Simulation summary

At the LAK level, tetragonal FeTe shows a conventional cell volume (Z = 2) of 114.9 Å³.

At the GGA-PBEsol level, the Mn-Al compound MnAl6 [Cmcm] shows a unit cell volume (Z = 4) of 420.7 Å³.

At the HSE level, 3C-CGe shows a cell volume of 94.88 Å³, a number of atoms in the cell of 8 and a volume per atom of 11.86 Å³.

According to HSE, Lu9Al3SO2 [P-3m1] has a unit cell volume of 317.4 Å³ and a number of formula units Z of 1.

At the r²SCAN level, zirconium arsenide (Zr3As) [I-4] shows a unit-cell volume (Z = 8) of 667.7 Å³.

At the HSE level, calcium magnesium titanium oxide (CaMgTi2O6) [Pmn2_1] shows a unit-cell volume (Z = 2) of 209.3 Å³.

At the GGA-PBEsol level, Zr2TaWSi2 [Pmn21] shows a conventional cell volume (12 atoms) of 204.5 Å³.

According to GGA-PBEsol, NiO [P3m1] has a cell volume V (10 atoms) of 106.5 Å³.

At the PET-OMat-S (machine-learned potential) level, AsCCsLuSc [P4_2mc] shows a unit cell volume (Z = 2) of 313.3 Å³.

According to OFR2, tantalum iridium silicide (TaIr3Si2) [P4/mmm] has a conventional cell volume (6 atoms) of 83.15 Å³.

At the HSEsol level, thallium gold selenide (TlAuSe2) [Pmmm] shows a unit cell volume of 110.1 Å³ and a number of atoms in the cell of 4.

According to r²SCAN+rVV10, ordered Sc0.5Ga0.5N [Pmc2_1] has a volume of the conventional unit cell of 101.5 Å³ and a number of atoms in the cell of 8.

At the MACE-MPA-0 (machine-learned potential) level, ordered In0.5Ga0.5Y2P3 [Cm] shows a volume of the conventional unit cell (24 atoms) of 633.9 Å³ and a volume per atom of 26.41 Å³.

At the LDA level, C3Ge2 [R3m] shows a cell volume V (hexagonal axes, Z = 6) of 324.9 Å³ and a volume per atom of 10.83 Å³.

According to r²SCAN+U, Y2Mo3O12 [Pba2] has a unit cell volume (Z = 4) of 1133 Å³.

According to SevenNet-l3i5 (machine-learned potential), C4Si3Ta [P3m1] has a cell volume (8 atoms) of 90.79 Å³ and a volume per atom of 11.35 Å³.

At the GGA-PBEsol level, CdGeO7SiSn [P1] shows a cell volume V of 137.7 Å³, a number of formula units Z of 1 and a volume per atom of 12.51 Å³.

According to r²SCAN, YPt3H [Pm-3m] has a cell volume V (Z = 1) of 71.60 Å³.

At the GGA-PBEsol level, the Cu-Pt compound CuPt [P-6m2] shows a unit cell volume (Z = 1) of 26.90 Å³ and a volume per atom of 13.45 Å³.

According to PET-OMat-S (machine-learned potential), spinel MgO4Rh2 has a conventional cell volume (Z = 8) of 642.1 Å³.

According to r²SCAN+rVV10, RhMo2Te4 [P63/mmc] has a unit cell volume of 341.5 Å³ and a number of formula units Z of 2.

At the rVV10 level, titanium molybdenum tantalum oxide (TiMo2TaO8) [Pmm2] shows a unit cell volume of 142.3 Å³, a number of formula units Z of 1 and a volume per atom of 11.85 Å³.

According to r²SCAN+rVV10, C9H10O4 [P-1] has a unit cell volume (46 atoms) of 391.0 Å³ and a volume per atom of 8.500 Å³.

At the GGA-PBEsol level, Ga8As7P [P3m1] shows a volume of the unit cell of 356.9 Å³ and a number of formula units Z of 1.